crystal	space group	case	theory	remark	result
ordered Hg₀.₅Cd₀.₅Te	P3m1, no. 156	-	HSE06 with spin–orbit coupling	-	σaa/τ at zero doping and T = 300 K 0.0012 ×10¹⁸ per Ω m s; σaa/τ at zero doping and T = 600 K 0.094 ×10¹⁸ per Ω m s; σaa/τ at zero doping and T = 900 K 0.47 ×10¹⁸ per Ω m s; σcc/τ at zero doping and T = 300 K 0.0011 ×10¹⁸ per Ω m s; σcc/τ at zero doping and T = 600 K 0.083 ×10¹⁸ per Ω m s; σcc/τ at zero doping and T = 900 K 0.41 ×10¹⁸ per Ω m s
CsMgH₃	R3̄m, no. 166	scandium substituting for magnesium (Sc_Mg), multiplicity 6, Wyckoff letter c, fractional position 0, 0, 0.38	r2SCAN with HSE06 band edges	-	unpaired electron number in the q = +1 state 0.00; unpaired electron number in the q = 0 state 1
Ir3ZnB2	Pmma	-	r2SCAN	-	ratio of absorption cross-section to particle volume for a small sphere suspended in water at wavelengths of 400 to 700 nm 13 μm²/μm³; ratio of absorption cross-section to particle volume for a small sphere suspended in water at wavelengths of 700 to 1350 nm 6.9 μm²/μm³
Ir (111) on a TiO₂ (101) (anatase structure) substrate	-	-	r2SCAN+rVV10	this method failed a lab check: a work of adhesion's change between two substrates	reversible work per unit area to separate the interface into two free surfaces 0.950 J/m²; min(W_sep, 2γ_metal) 0.947 J/m²; Young's contact angle 132 degrees